Simulation summary

MoO3 (P63/m) / r²SCAN / unit cell volume (24 atoms): 369.1 Å³
MoNbS4 (Cm, monoclinic) / LDA / unit cell volume (Z = 2): 207.4 Å³
AgCrGe2 (P1, triclinic) / r²SCAN / unit cell volume: 448.6 Å³ / number of formula units Z: 6
ZrTi2N3 (P-3m1) / PBE / unit cell volume (Z = 1): 62.70 Å³ / volume per atom: 10.45 Å³
niningerite (magnesium sulfide) / PET-OMat-S (machine-learned potential) / unit cell volume (Z = 4): 142.7 Å³
CaOs2B2 (Fddd) / r²SCAN / unit cell volume: 588.0 Å³ / number of formula units Z: 8 / volume per atom: 14.70 Å³
Au2GaSnSr (Imm2, orthorhombic) / OFR2 / unit cell volume (Z = 2): 225.1 Å³
AlCuNi2 (P4/mmm, tetragonal) / TM / unit cell volume (Z = 1): 44.42 Å³ / volume per atom: 11.11 Å³
calcium monophosphide (P-6m2, hexagonal) / PET-MAD-S 1.6 (machine-learned potential) / unit cell volume: 96.81 Å³ / number of formula units Z: 2
defect chalcopyrite mercury gallium selenide / WC / unit cell volume: 363.7 Å³ / number of atoms in the cell: 14
Ge3RuSc3 (C2/m, monoclinic) / r²SCAN / unit cell volume: 514.1 Å³ / number of atoms in the cell: 28
Ge2Sc2Te5 (P-3m1, trigonal) / r²SCAN+rVV10 / unit cell volume: 256.5 Å³ / number of formula units Z: 1
Ni4InO8 (R-3m) / r²SCAN / unit cell volume (hexagonal axes): 434.1 Å³ / number of formula units Z: 3
O8Pr3Re (P21/c, monoclinic) / r²SCAN / unit cell volume (48 atoms): 656.2 Å³
FeGa3S6 (P1) / r²SCAN / unit cell volume: 220.2 Å³ / number of formula units Z: 1
γ-germanium nitride / TM / unit cell volume (Z = 8): 559.1 Å³ / volume per atom: 9.983 Å³